compound  space group  theory  atomic volume [Å3/atom]
Au3 Cu3 Pd1  R-3  r²SCAN  14.7
Mo2 Nb1 S8 Sn1  Amm2  rVV10  20.4